DFT results

1. LaMg2VN4 [Pmn21]: r²SCAN electronic permittivity 5.92, ionic permittivity 9.01, refractive index 2.43, birefringence 0.185, reflectance below the gap 0.174, electronic polarisability 16.6 Å³ per formula unit
2. Sr4Cu6F19 [I23]: r2SCAN+U magnetic moment 0.17 μB/atom
3. Ca2Ni4Ge3Si [P-4m2]: r²SCAN elastic constant (C11) 180 GPa, elastic constant (C12) 45.5 GPa, elastic constant (C13) 94.5 GPa, elastic constant (C33) 159 GPa, elastic constant (C44) 59.5 GPa, elastic constant (C66) 33.5 GPa
4. A-type lanthanum sesquioxide, Hf–Y defect pair (Hf_La–Y_La): HSE net spin moment (charge +1) 0 μB
5. Zn3BeS4 [R3m], neutral missing Zn atom (v_Zn), in the zinc-rich limit: r²SCAN formation energy 4.40 eV
6. Na3Mg2CoO6 [C2/m]: r2SCAN+U energy above hull 37 meV/atom, density 3.70 g/cm³
7. CuMnIrO6 [P-1]: r2SCAN+U electrons per atom (filled shells, Cu 3d) 9.2, band centre from the valence band top (filled shells, Cu 3d) -3.72 eV, electrons per atom (filled shells, Mn 3d) 4.8, band centre from the valence band top (filled shells, Mn 3d) -4.45 eV, electrons per atom (filled shells, Ir 5d) 6.1, band centre from the valence band top (filled shells, Ir 5d) -4.96 eV
8. ruthenium monosilicide [P21/c]: r²SCAN mean Bader charge (Ru) -0.70 e, mean Bader charge (Si) 0.70 e